First-principles data

When oxygen-site chlorine (Cl_{O}) in beta-K2CO3 (Wyckoff position 8f (0.17, 0.4, 0.69), at the chemical potential limit most favorable to the defect) is calculated with r²SCAN with HSE06 band edges, the defect formation energy at the valence band maximum (q = +1) is 0.44 eV, the defect formation energy at the valence band maximum (q = 0) is 3.15 eV and the defect formation energy at the valence band maximum (q = -1) is 6.66 eV. We ran r²SCAN with HSE06 band edges on C on N's site in Ca4GeN4 in P21/c (site 4e at 0.4 0.52 0.61, in the growth that favours it most) (remark: further charges may be stable) and found that its defect formation energy at the valence band maximum (q = +1) is 1.48 eV, its defect formation energy at the valence band maximum (q = 0) is 3.24 eV and its defect formation energy at the valence band maximum (q = -1) is 4.89 eV. We ran r²SCAN+rVV10 with HSE06 band edges on phosphorus-site nitrogen (N_{P}) in Sr5P8 in C2/m (4i site, fractional coordinates 0.29, 0, 0.74, growth regime where this defect forms most readily) and found that its defect formation energy at the valence band maximum (q = 0) is 1.23 eV, its defect formation energy at the valence band maximum (q = -1) is 3.73 eV and its defect formation energy at the valence band maximum (q = -2) is 5.48 eV. When silver-site strontium (Sr_{Ag}) in Ag2BeSnSe4 in I-42m (at the chemical potential limit most favorable to the defect) is calculated with r²SCAN+rVV10 with HSE06 band edges (remark: further charges may be stable), the defect formation energy at the valence band maximum (q = +1) is 1.01 eV.